Computed values

r²SCAN predicts that IrNbRh2 (space group P4/mmm) has a bulk modulus K of 295 GPa. r2SCAN+rVV10 predicts that Cd3TeS2 (space group Fdd2) has an rms atomic displacement of cadmium per Cartesian direction at 0 K of 0.048 angstrom, an rms atomic displacement of tellurium per Cartesian direction at 0 K of 0.043 angstrom and an rms atomic displacement of sulfur per Cartesian direction at 0 K of 0.054 angstrom.